crystal & space group & theory & remark & total magnetic moment [μB per formula unit] \\
\hline
Na2Ba2SnO5 & P-4m2 & r2SCAN meta-GGA & - & 0.00 \\
NaZnAl₃As₄ & P6₃mc, #186 & r2SCAN meta-GGA & - & 0.00 \\
Na₂MgGeS₄ & I4̄, #82 & r2SCAN meta-GGA & - & 0.00 \\
BaNiIr & Imma, #74 & r2SCAN meta-GGA & - & 0.29 \\
IrMn₇ & Fm3̄m, #225 & BLYP & - & 1.64 \\
cobalt pentlandite (Co₉S₈) & - & r2SCAN meta-GGA & the magnetic order is undecided & 0.00 \\
Cu₆Zn₂Ge & P1̄, #2 & r2SCAN meta-GGA & - & 0.00 \\
Fe₇Ni & Cmmm, #65 & DFT (PBE) & another spin order may be lower & 16.62 \\
NaW₂SbO₈ & P1, #1 & r2SCAN+rVV10 & - & 0.00 \\
SrCa2SnS4 & P2/m & r2SCAN+rVV10 & - & 0.00 \\
BaMnSi & Cmcm, #63 & r2SCAN+rVV10 & - & 0.00 \\
BiAl(BO₃)₂ & R3̄, #148 & HSEsol & - & 0.00 \\
K₂Li₃IrO₆ & C2/m, #12 & r2SCAN meta-GGA & - & 0.00 \\
Ti₆Cu₂Ag & I4/mmm, #139 & r2SCAN+rVV10 & - & 0.00 \\
TiYTa2O8 & C2 & r2SCAN meta-GGA & another spin order may be lower & 1.00 \\
NaCu₃Sb₂ & P3̄m1, #164 & r2SCAN meta-GGA & - & 0.00 \\
Cd₂Zn₂TeSe₃ & C2, #5 & HSEsol & - & 0.00 \\
K2PtCl6-type Rb₂MoBr₆ & - & HLE17 & - & 2.00 \\
VTlH & Pmmn, #59 & r2SCAN meta-GGA & - & 0.00 \\
Mn₉Co₄Ga₁₁ & Cm, #8 & r2SCAN meta-GGA & - & 0.09 \\
LiMg(CN2)(N3) & P21/m & r2SCAN meta-GGA & - & 0.00 \\
Cs₂InTiH₆ & Fm3̄m, #225 & DFT (PBEsol) & another spin order may be lower & 1.0 \\
UCuGe & P-6m2 & optPBE-vdW & - & 2.85 \\
NiMnO(AsO4) & C2/c & PBE+U & - & 0.00 \\